First-principles data

At the r2SCAN meta-GGA level, orthorhombic CaLaPtSi3 [Fmmm, No. 69] (remark: metallic, and in good metals electrons carry most of the heat) shows a bulk over shear modulus of 1.58, a longitudinal sound speed of 5.41 km/s, a transverse sound speed of 3.17 km/s, a mean sound speed of 3.52 km/s, a Debye temperature of 377 K and a minimum lattice thermal conductivity of 0.85 W/(m K). At the r2SCAN meta-GGA level, Ba5Al6 [P-6m2] (remark: metallic, and in good metals electrons carry most of the heat) shows a bulk over shear modulus of 1.61, a longitudinal sound speed of 3.65 km/s, a transverse sound speed of 2.13 km/s, a mean sound speed of 2.36 km/s, a Debye temperature of 220 K and a minimum lattice thermal conductivity of 0.43 W/(m K). According to r²SCAN+rVV10, Y6Si2BiTe3 [C2/m] (remark: metallic, and in good metals electrons carry most of the heat) has a bulk over shear modulus of 1.55, a longitudinal sound speed of 4.58 km/s, a transverse sound speed of 2.70 km/s, a mean sound speed of 2.99 km/s, a Debye temperature of 292 K and a minimum lattice thermal conductivity of 0.60 W/(m K). According to r2SCAN meta-GGA, monoclinic Ta6CoRu5 [C2/m, No. 12] (remark: metallic, and in good metals electrons carry most of the heat) has a bulk over shear modulus of 2.93, a longitudinal sound speed of 5.04 km/s, a transverse sound speed of 2.44 km/s, a mean sound speed of 2.74 km/s, a Debye temperature of 327 K and a minimum lattice thermal conductivity of 0.89 W/(m K). According to r2SCAN meta-GGA, Hf5FeCo4 [P4/mmm] (remark: metallic, and in good metals electrons carry most of the heat) has a bulk over shear modulus of 1.83, a longitudinal sound speed of 4.60 km/s, a transverse sound speed of 2.59 km/s, a mean sound speed of 2.88 km/s, a Debye temperature of 341 K and a minimum lattice thermal conductivity of 0.86 W/(m K). At the r2SCAN meta-GGA level, monoclinic Rh2Pt8Zn [C2/m, No. 12] (remark: metallic, and in good metals electrons carry most of the heat) shows a bulk over shear modulus of 2.94, a longitudinal sound speed of 4.41 km/s, a transverse sound speed of 2.14 km/s, a mean sound speed of 2.40 km/s, a Debye temperature of 291 K and a minimum lattice thermal conductivity of 0.80 W/(m K). At the r2SCAN meta-GGA level, monoclinic Sr2Ag2ZrS5 [C2/m, No. 12] shows a bulk over shear modulus of 2.19, a longitudinal sound speed of 4.78 km/s, a transverse sound speed of 2.54 km/s, a mean sound speed of 2.84 km/s, a Debye temperature of 300 K and a minimum lattice thermal conductivity of 0.69 W/(m K). At the r2SCAN meta-GGA level, Ca2RhSn2 [C2/m] (remark: metallic, and in good metals electrons carry most of the heat) shows a bulk over shear modulus of 2.32, a longitudinal sound speed of 4.11 km/s, a transverse sound speed of 2.15 km/s, a mean sound speed of 2.40 km/s, a Debye temperature of 243 K and a minimum lattice thermal conductivity of 0.54 W/(m K). According to r2SCAN meta-GGA, Dy2Si2O7 [P-1] has a bulk over shear modulus of 2.53, a longitudinal sound speed of 5.87 km/s, a transverse sound speed of 2.99 km/s, a mean sound speed of 3.35 km/s, a Debye temperature of 437 K and a minimum lattice thermal conductivity of 1.3 W/(m K). At the r2SCAN meta-GGA level, TiNiAu [I4mm] (remark: metallic, and in good metals electrons carry most of the heat) shows a bulk over shear modulus of 2.82, a longitudinal sound speed of 4.80 km/s, a transverse sound speed of 2.35 km/s, a mean sound speed of 2.64 km/s, a Debye temperature of 323 K and a minimum lattice thermal conductivity of 0.89 W/(m K). According to r2SCAN meta-GGA, tetragonal La5Ir3 [P4/ncc, No. 130] (remark: metallic, and in good metals electrons carry most of the heat) has a bulk over shear modulus of 4.56, a longitudinal sound speed of 2.88 km/s, a transverse sound speed of 1.19 km/s, a mean sound speed of 1.34 km/s, a Debye temperature of 133 K and a minimum lattice thermal conductivity of 0.32 W/(m K). According to r2SCAN meta-GGA, tetragonal La2Ir3InGa4 [P-4m2, No. 115] (remark: metallic, and in good metals electrons carry most of the heat) has a bulk over shear modulus of 5.00, a longitudinal sound speed of 3.86 km/s, a transverse sound speed of 1.53 km/s, a mean sound speed of 1.74 km/s, a Debye temperature of 191 K and a minimum lattice thermal conductivity of 0.53 W/(m K).